Ag2CaF8 (I422); r²SCAN + spin-orbit coupling; undoped Seebeck coefficient at 900 K in the density-of-states scattering model 85 μV/K
Al2Sr3Si2 (010) surface (Immm), 7.1 Å thin film; HSEsol; work function Φ 3.35 eV